Calculations on the H self-interstitial in CsRb2CdH5 [#140] (at the chemical potentials of the host's decomposition phases) with r2SCAN with HSE06 band edges yield a formation energy in the +1 charge state with the Fermi level at the valence band maximum of -1.18 eV, a formation energy in the 0 charge state with the Fermi level at the valence band maximum of 1.70 eV and a formation energy in the -1 charge state with the Fermi level at the valence band maximum of 3.96 eV.

Calculations on VWIrNi [#47] with PET-OMat-S (machine-learned potential) yield a bulk modulus B of 259 GPa.

Calculations on Sc replacing Mg in B8 MgTe (growth conditions most conducive to defect formation) with r2SCAN+rVV10 with HSE06 band edges yield a formation energy in the +1 charge state with the Fermi level at the valence band maximum of -1.35 eV and a formation energy in the 0 charge state with the Fermi level at the valence band maximum of 0.15 eV.

With r2SCAN+rVV10, we obtain for TlIn2UTe4 [#10] an enthalpy of formation of -0.55 eV/atom.

With PBEsol, we obtain for RuAl4 [P-6m2] (on the lattice of AgAl4) a phonon-limited basal-plane resistivity at 300 K of 11.32 μΩ-cm, a c-axis electron-phonon resistivity at 300 K of 9.003 μΩ-cm, an electron-phonon coupling constant λ of 0.536 and an electron mean free path at 300 K of 9.035 nm.

Calculations on RhPd2Sb6 [P-31m] with r2SCAN yield an Im ε_inter at ħω = 0.5 eV of 48, an Im ε_inter at ħω = 0.75 eV of 35, an Im ε_inter at ħω = 1 eV of 30, an Im ε_inter at ħω = 1.25 eV of 35, an Im ε_inter at ħω = 1.5 eV of 39 and an Im ε_inter at ħω = 2 eV of 33.

With r2SCAN+rVV10, we obtain for CuAu-ordered CuAlSe2 [P-4m2] an enthalpy of formation of -0.64 eV/atom.

Calculations on a film of TiAl(101) (P4/mmm) on CaSnO3(0001) (R-3) with r2SCAN+rVV10 (remark: this method failed a lab check: work of separation) yield an ideal work of separation (W_sep) of 0.856 J m⁻².